SCAN+rVV10 run on TiAuZn2 [F-43m] finished: average DOS within approximately ±0.2 eV of the Fermi level = 0.430 states/eV per atom, Fermi velocity averaged over the Fermi surface = 4.515 10⁵ m/s
r²SCAN run on dibasic sodium phosphate [P2₁/c] finished: Vzz at the H nucleus = 2.01 ×10²¹ V/m², ηQ(H) = 0.19, magnitude of the H quadrupole coupling constant = 0.139 MHz, max. NQR freq. (H) = 0.110 MHz, Vzz at the P nucleus = 4.87 ×10²¹ V/m², ηQ(P) = 0.51